Simulation summary

- ScPtGe2As5 [P3m1]: r2SCAN+rVV10 net magnetic moment μ 0.00 μ_B/atom
- Ni4Os3 [I4/mmm]: DFT-r2SCAN shear modulus of elasticity 154 GPa, Young's modulus (Y) 391 GPa
- HfV4O12 [R3c]: DFT-HSE06 theoretical Eg (direct) 3.42 eV, D_calc 3.40 g/cc, ΔE vs. competing phases 43 meV per atom
- UZr2C3 [Fddd]: DFT-r2SCAN ΔEf -0.77 eV per atom
- YPd3Se4 [Pm-3n]: r2SCAN+rVV10 D_calc 7.13 g/cc, E_coh 4.45 eV per atom, density of states at the Fermi level 0.386 per eV per atom
- DyCr2Si2(001) slab [I4/mmm], outermost layer half a layer of Dy, subsurface Si: DFT-r2SCAN surface energy σ 2.11 J/m^2
- Pnma NiSi(011) on R-3m CdCl2(0001), fit 2: r2SCAN+rVV10 closest atomic contact across the interface 3.19 Å, interfacial dipole 0.397 eV
- Hg4CdAs2I4 [P21]: r2SCAN+rVV10 stiffness coefficient c46 -0.1 GPa